BaSrZn2SiGa (space group P3m1)
functional: PET-MAD-S 1.6 (machine-learned potential)
cell volume (6 atoms): 155.8 Å³